DFT results

Q: What does DFT (r2SCAN) give for cubic ZrIrSb [#216] (remark: signs depend on the cell's orientation)?
A: The piezoelectric coefficient d14 is -3.2 pC/N.

Task: estimate the r2SCAN+U and PBEsol+U result for Sr3Cr2TiO9 [C2] (remark: signs depend on the cell's orientation).
Answer: piezoelectric coefficient d34 1.3 pC/N and piezoelectric coefficient d36 0.4 pC/N

Task: estimate the r2SCAN+U and HSE06 result for monoclinic MgMn₂Ge₄O₁₂ [#5] (remark: signs depend on the cell's orientation).
Answer: piezoelectric coefficient d34 -1.0 pC/N and piezoelectric coefficient d36 -6.6 pC/N